Computed values

TiB2(10-12) grown on K2HgO2(001) by r2SCAN+rVV10 => minimum distance across the interface d_min 1.88 angstrom, interface dipole (ID) 1.89 eV
Cd5Zn2Hf4 (space group No. 10), cell parameters taken from Hf4Zn2In5 by DFT (r2SCAN) => D(E) averaged from about 0.4 eV below to about 0.4 eV above EF 0.751 states/eV per atom
ZnMgS2 (space group No. 122) by DFT (r2SCAN) (remark: signs depend on the cell's orientation) => piezoelectric constant d14 5.6 pC/N, piezoelectric constant d36 6.8 pC/N
LaSeO3F (space group No. 2), uniaxial strain ∥ [001]: -4.5%, transverse dimensions constant by DFT (PBEsol) => lowest ω_opt(Γ) (< 0 if imaginary) 33.00 1/cm, mean high-frequency relative permittivity 3.062, static refractive index n(0) averaged over directions 1.750
CaRaO2 (space group No. 62) by hybrid DFT (HSE06) => calculated minimum direct energy gap 4.07 eV, calculated Eg (with SOC) 4.01 eV
a-Zr29.3Ba6O64.7 by r2SCAN+rVV10 (remark: a learned potential made the glass) => Cahill-Pohl lower limit to the thermal conductivity at 300 K 0.92 W/m·K, κ_min (Cahill-Pohl, high-T limit) 1.0 W/m·K, longitudinal wave velocity 5.33 km/s, vT 2.77 km/s
WAl2O6 (space group No. 136), temperature: 300 by hybrid DFT (HSE06) => largest eigenvalue of the κl tensor at 300 K (HSE06 + BTE) 13.61 W/m·K, isotopically pure mean κL at 300 K (HSE06, BTE) 13.02 W/m·K, relative weight of the four-phonon channel in the scattering of phonons that carry heat, from HSE06-based Boltzmann transport at 300 K 4.0 %, phonon mean-free-path at a normalised accumulated thermal conductivity of 0.5 at 300 K (Peierls–Boltzmann equation, HSE06) 50.4 nm, lattice contribution to the a-axis thermal conductivity at 300 K (HSE06 + BTE) 13.61 W/m·K, κL along b at 300 K (BTE, HSE06) 13.61 W/m·K
Zn3PtSc3Si2 (space group No. 189) by DFT (r2SCAN) => Zn–Si nearest-neighbor distance 2.51 angstrom, Pt–Zn nearest-neighbor distance 2.60 angstrom, Sc–Pt nearest-neighbor distance 2.74 angstrom
SnTiO4 (space group No. 119) by DFT (r2SCAN) => max. phonon frequency 824 1/cm, ωLO,max at Γ 824 1/cm, average phonon frequency 384 1/cm, Debye temperature from the mean phonon frequency 736 K, largest gap in the vibrational density of states (VDOS) 13 1/cm, zero-point energy 71.4 meV/atom
Ga3Ni8Fe (space group No. 123) by DFT (r2SCAN) => maximum local magnetic moment 2.84 Bohr magnetons, μ_0M_s 0.44 T, abs(P(EF)) 59 %, ferromagnetic stabilization energy relative to the lowest competing magnetic order 34 meV per magnetic atom
CuPd6La2 (space group No. 12) by DFT (r2SCAN) => unscreened plasma frequency 3.05 eV, square root of the mean-square Fermi velocity 4.89 ×10⁵ m/s, bulk resistivity × electron mean free path 27.3 ×10⁻¹⁶ Ω m², lowest free-carrier plasma energy 2.61 eV, highest plasma frequency ωp in any direction 3.61 eV, product of bulk resistivity and mean free path (ρ0λ) along the optimal axis 18.9 ×10⁻¹⁶ Ω m²
trigonal Y2O2S, Cr replacing Y by r2SCAN with HSE06 band edges => (-/2-) charge transition level above the VBM 3.99 eV
ZrS2Br2 (space group No. 12), two-dimensional crystal, 1L by DFT-LDA (remark: doubtful: it includes the strain energy of another functional's geometry) => formation energy per atom -1.53 eV/atom
AgSnCl3 (space group P1) by DFT (PBEsol) => static dielectric constant 17.4
Nb2Ti5HfN8 (space group No. 139), neutral N self-interstitial, cell size N_atoms = 32 by WC => D(E) averaged from about 0.4 eV below to about 0.4 eV above EF 0.402 states/eV per atom
Pt3Ru (space group No. 123) by r2SCAN+SOC => formation energy per atom -0.01 eV/atom